First-principles data

SOGGA predicts that Zn2In2GaGe (P-1, no. 2) (P-1 site ordering, fraction of unlike pairs = 67%) (remark: doubtful: it includes the strain energy of another functional's geometry) has a total-energy difference E − E(ordered P1) of 3.798 meV atom⁻¹.